At the AM05 level, the neutral Ca_In defect in rhombohedral intermetallic CaPd4In2Sn [No. 166] (32-atom cell) shows a density of states within about 0.4 eV of the Fermi level of 0.345 states/eV per atom.